Computed values

| formula | space group | case | method | median optical transition energy [eV] | elastic strain energy [meV/atom] | longitudinal stress in uniaxial tension (+) or compression (−) [GPa] |
|---|---|---|---|---|---|---|
| hexagonal CaMgGe | P-62m, #189 | +2.4% uniaxial strain along [0001] | SOGGA11 | 2.202 | 3.018 | 1.852 |